Crystal  Space group  Theory  Remark  Net moment per formula unit [μB]
monoclinic FeK$_4$Te$_3$  #9  r2SCAN  -  0.00
rhombohedral Ti$_7$Rb$_6$Te$_{14}$  #148  r2SCAN  the magnetic order is undecided  6.00
monoclinic Sr$_3$B$_2$S$_6$  #15  r2SCAN  -  0.00
AgCoSnO4  Imma  PBE+U  -  0.00
hexagonal AuYbGe  #194  r2SCAN  -  0.00
orthorhombic Pt$_2$NiCo  #25  PBEsol  another spin order may be lower  3.26
orthorhombic Sc$_2$RbF$_7$  #65  r2SCAN+rVV10  -  0.00
cubic Ir$_3$Ni  #221  r2SCAN+SOC  doubtful  2.07
trigonal MnMgTeO$_6$  #149  r2SCAN+U  -  0.00
monoclinic VHfS$_2$Se$_2$  #12  PBEsol  another spin order may be lower  1.05
Heusler Co$_2$MnGe  -  r2SCAN  -  5.02
orthorhombic Sc$_5$Ge$_2$Se$_2$  #64  r2SCAN  -  2.37
orthorhombic CdSiN$_2$  #33  r2SCAN+rVV10  -  0.00
PbGe2S3  Pnma  r2SCAN+rVV10  -  0.00
monoclinic UMg$_2$Li$_3$Se$_6$  #12  r2SCAN  -  0.00
tetragonal Fe$_3$OsTa$_4$  #123  r2SCAN  another spin order may be lower  3.79
monoclinic InCoY$_4$  #15  r2SCAN  -  0.00